DFT results

formula & space group & system & theory & remark & result \\
\hline
NaBaBi & P-62m, no. 189 & hole transport & HSE06 with spin–orbit coupling & - & (S²σ/τ)_max at T = 300 K 3.5 ×10¹⁰ W/(m K² s); (S²σ/τ)_max at T = 600 K 10 ×10¹⁰ W/(m K² s); (S²σ/τ)_max at T = 900 K 17 ×10¹⁰ W/(m K² s) \\
LaGaOSe2 & Pca21 & holes & HSE06 with spin–orbit coupling & - & (PF/τ)_max (300 K, abs(S) ≥ 100 μV/K) 2.7 ×10¹⁰ W/(m K² s); (PF/τ)_max (600 K, abs(S) ≥ 100 μV/K) 9.6 ×10¹⁰ W/(m K² s) \\
wurtzite-stannite Cu2ZnGeS4 & Pmn21 & mobile holes (h⁺) & r2SCAN with spin–orbit coupling & The undoped crystal's own electrons and holes change the coefficient by 10 μV/K or more up to 10¹⁸ per cm³ at 900 K, and the second set's often at heavier doping and lower temperature too. Those values hang on the gap, and on giving electrons and holes the same relaxation time. r2SCAN usually makes a gap too narrow. HSE06 gives these bands a gap of 1.77 eV & (S²σ/τ)_max at T = 300 K 6.6 ×10¹⁰ W/(m K² s); (S²σ/τ)_max at T = 600 K 22 ×10¹⁰ W/(m K² s); (S²σ/τ)_max at T = 900 K 38 ×10¹⁰ W/(m K² s) \\
ordered PbZr$_{0.75}$Ti$_{0.25}$O$_3$ & I4mm, no. 107 & conduction-band electrons & HSE06 with spin–orbit coupling & - & (S²σ/τ)_max at T = 300 K 2.4 ×10¹⁰ W/(m K² s); (S²σ/τ)_max at T = 600 K 6.8 ×10¹⁰ W/(m K² s); (S²σ/τ)_max at T = 900 K 13 ×10¹⁰ W/(m K² s) \\
ordered GeSe$_{0.25}$S$_{0.75}$ & Pm, no. 6 & hole transport & r2SCAN with spin–orbit coupling & The undoped crystal's own electrons and holes change the coefficient by 10 μV/K or more up to 10¹⁹ per cm³ at 900 K, and the second set's often at heavier doping and lower temperature too. Those values hang on the gap, and on giving electrons and holes the same relaxation time. r2SCAN usually makes a gap too narrow. HSE06 gives these bands a gap of 1.05 eV & (S²σ/τ)_max at T = 300 K 21 ×10¹⁰ W/(m K² s); (S²σ/τ)_max at T = 600 K 58 ×10¹⁰ W/(m K² s); (S²σ/τ)_max at T = 900 K 92 ×10¹⁰ W/(m K² s) \\
Rb$_5$SiO$_4$(OH) & C2/m, no. 12 & conduction-band electrons & HSE06 with spin–orbit coupling & - & (S²σ/τ)_max at T = 300 K 2.8 ×10¹⁰ W/(m K² s); (S²σ/τ)_max at T = 600 K 7.5 ×10¹⁰ W/(m K² s); (S²σ/τ)_max at T = 900 K 13 ×10¹⁰ W/(m K² s) \\
ZnSc2S4 & Fd-3m & holes & r2SCAN with spin–orbit coupling & The undoped crystal's own electrons and holes change the coefficient by 10 μV/K or more up to 10¹⁸ per cm³ at 900 K, and the second set's often at heavier doping and lower temperature too. Those values hang on the gap, and on giving electrons and holes the same relaxation time. r2SCAN usually makes a gap too narrow. HSE06 gives these bands a gap of 1.53 eV & (PF/τ)_max (300 K, abs(S) ≥ 100 μV/K) 11 ×10¹⁰ W/(m K² s) \\
BaSrBiSbO$_6$ & R3, no. 146 & conduction-band electrons & HSE06 with spin–orbit coupling & - & (PF/τ)_max (300 K, abs(S) ≥ 100 μV/K) 8.5 ×10¹⁰ W/(m K² s) \\
Sc2P3N7 & P-421m & holes & r2SCAN with spin–orbit coupling & - & (S²σ/τ)_max at T = 300 K 13 ×10¹⁰ W/(m K² s); (S²σ/τ)_max at T = 600 K 29 ×10¹⁰ W/(m K² s); (S²σ/τ)_max at T = 900 K 40 ×10¹⁰ W/(m K² s) \\
gamma′-GaSe & - & conduction-band electrons & HSE06 with spin–orbit coupling & - & (S²σ/τ)_max at T = 300 K 19 ×10¹⁰ W/(m K² s); (S²σ/τ)_max at T = 600 K 52 ×10¹⁰ W/(m K² s); (S²σ/τ)_max at T = 900 K 87 ×10¹⁰ W/(m K² s) \\
Zn2Ti3O8 & P4332 & electrons & HSE06 with spin–orbit coupling & - & (S²σ/τ)_max at T = 300 K 3.6 ×10¹⁰ W/(m K² s); (S²σ/τ)_max at T = 600 K 8.7 ×10¹⁰ W/(m K² s) \\
HoBi$_2$O$_4$Cl & P4/mmm, no. 123 & hole transport & DFT-HSE06 & - & (S²σ/τ)_max at T = 300 K 10 ×10¹⁰ W/(m K² s); (S²σ/τ)_max at T = 600 K 32 ×10¹⁰ W/(m K² s); (S²σ/τ)_max at T = 900 K 49 ×10¹⁰ W/(m K² s) \\